Computed values

- MgTa2O6 (P42/mnm), (110) surface: r2SCAN surface energy 1.05 J/m2
- FrMnAs (P4/nmm): r2SCAN+rVV10 shifted to the HSE06 gap calculated onset above band gap 0.04 eV, onset of direct absorption at 10 per μm 2.07 eV, direct absorption at 589 nm 12 per μm, efficiency of an ideal solar cell 0.5 μm thick by direct absorption 31.0 %